Task: estimate the rigid-ion Morse (force field) result for orthorhombic Ge₂SnSiO₈ [Pmmm].
Answer: unit cell volume 116.9 Å³ and number of formula units Z 1

Task: estimate the MACE-MPA-0 (machine-learned potential) result for monoclinic LaY₃Ge₂Mo₂O₁₆ [C2].
Answer: volume of the unit cell 612.3 Å³, number of atoms in the cell 48 and volume per atom 12.76 Å³

Task: estimate the DFT-PBEsol result for rhombohedral Eu₂PBr [R3̄m].
Answer: unit cell volume (hexagonal axes) 321.1 Å³ and number of formula units Z 3

Q: What does DFT-PBEsol give for tetragonal BaAg₃Si [I4mm]?
A: The cell volume (Z = 2) is 222.7 Å³ and the volume per atom is 22.27 Å³.

Q: What does DFT-r2SCAN give for orthorhombic Hf₆NiRh₅ [Immm]?
A: The unit cell volume (24 atoms) is 408.2 Å³.

Task: estimate the r2SCAN+U result for orthorhombic Na₄LiFeF₈ [Cmmm].
Answer: unit cell volume 374.6 Å³ and number of formula units Z 2

Task: estimate the DFT (LDA) result for tetragonal aluminum orthophosphate (AlPO₄) [I4̄].
Answer: unit-cell volume (Z = 2) 179.0 Å³

Q: What does DFT-PBEsol give for GeSnSSe [R3m]?
A: The cell volume (hexagonal axes) is 272.4 Å³, the number of atoms in the cell is 12 and the volume per atom is 22.70 Å³.

Task: estimate the r2SCAN+rVV10 result for tetragonal CaPt₂Zn₂ [I4/mmm].
Answer: unit-cell volume 362.0 Å³ and number of atoms in the cell 20

Q: What does DFT-PBE give for vacancy-ordered double perovskite caesium hexachloroplumbate(IV) [Fm3̄m]?
A: The conventional cell volume is 1278 Å³, the number of formula units Z is 4 and the volume per atom is 35.51 Å³.

Q: What does DFT-r2SCAN give for NiTi2V2N3 [P-3m1]?
A: The unit cell volume (8 atoms) is 80.56 Å³.

Q: What does TM give for trigonal Ni₂Mn [P3̄m1] (remark: not the ground state; doubtful)?
A: The volume of the conventional unit cell is 33.72 Å³, the number of formula units Z is 1 and the volume per atom is 11.24 Å³.

Task: estimate the optB88-vdW result for tetragonal elemental iodine (I) [I4/mmm].
Answer: volume of the conventional unit cell (2 atoms) 82.31 Å³ and volume per atom 41.16 Å³

Task: estimate the DFT-PBEsol result for BeAg2SnSe4 [I-42m].
Answer: unit-cell volume 381.2 Å³ and number of formula units Z 2

Task: estimate the RPBE result for magnesiochromite (magnesium chromite).
Answer: unit cell volume (56 atoms) 607.6 Å³

Q: What does DFT-r2SCAN give for rhombohedral Rh₂ZnSn₄ [R3̄m]?
A: The cell volume (hexagonal axes) is 436.7 Å³ and the number of atoms in the cell is 21.